First-principles data

1. Mg(VO)2(PO4)2 (P21/c), at 300 K: r2SCAN+U lattice contribution to the thermal conductivity along a within one grain of size 100 nm 5.0 W/m-K, κ_L along b in a single 100 nm grain 3.7 W/m-K, intragrain lattice thermal conductivity along c for a grain size of 100 nm 3.4 W/m-K
2. Ba3Nb2MoO9 (P-3m1), at 300 K: r2SCAN+U (remark: metallic, and in good metals electrons carry most of the heat; the lattice part leaves out scattering by electrons, so may be too high) lattice contribution to the thermal conductivity along a within one grain of size 100 nm 5.5 W/m-K, κ_L along b in a single 100 nm grain 5.5 W/m-K, intragrain lattice thermal conductivity along c for a grain size of 100 nm 5.6 W/m-K
3. Y3O8Se2Cl (No. 62), temperature: 600 K: r²SCAN lattice contribution to the thermal conductivity along a within one grain of size 100 nm 1.2 W/m-K, κ_L along b in a single 100 nm grain 0.99 W/m-K, intragrain lattice thermal conductivity along c for a grain size of 100 nm 1.1 W/m-K
4. CuAgPSe4 (No. 82), temperature: 300 K: r2SCAN+rVV10 (remark: metallic, and in good metals electrons carry most of the heat; the lattice part leaves out scattering by electrons, so may be too high) lattice contribution to the thermal conductivity along a within one grain of size 100 nm 0.71 W/m-K, κ_L along b in a single 100 nm grain 0.71 W/m-K, intragrain lattice thermal conductivity along c for a grain size of 100 nm 0.62 W/m-K